[PBEsol+DMFT at 600 K with U = 4.2 eV] Li₆N₄Os (P4₂/nmc), u: 4.2, double counting: following, bands: pbesol, kelvin: 600: magnetic ions' share of the states at the poorer edge of the gap by DMFT, taken as 0 if there is no gap or a wide band sets it = 0.00 %
[PBEsol+DMFT at 600 K with a fixed double counting] Fe₄Nb₂SiZr (R3m), double counting: fixed, bands: pbesol, kelvin: 600: magnetic ions' share of the states at the poorer edge of the gap by DMFT, taken as 0 if there is no gap or a wide band sets it = 0.00 %